## Ag5In4 (P-1)
r²SCAN results
ε1 at 633 nm: -22
Im(ε) at 633 nm: 14

## Pd8Si2Sb (C2/m)
r²SCAN results
ε1 at 633 nm: -3.1
Im(ε) at 633 nm: 17

## SrMgPd2Ge2 (P-3m1)
r²SCAN results
ε1 at 633 nm: -7.5
Im(ε) at 633 nm: 13

## SrPdSnGe2 (I4mm)
r²SCAN results
ε1 at 633 nm: -1.4
Im(ε) at 633 nm: 13